First-principles data

With DFT-r2SCAN, we obtain for InAlO₃ in P6₃/mmc, #194 a Fröhlich-model mass m* of valence-band holes of 2.0 m₀ and an electron Fröhlich mass of 0.30 m₀.
With DFT-r2SCAN, we obtain for MgHf₂O₅ in Cmcm, #63 a Fröhlich-model mass m* of valence-band holes of 2.0 m₀ and an electron Fröhlich mass of 0.53 m₀.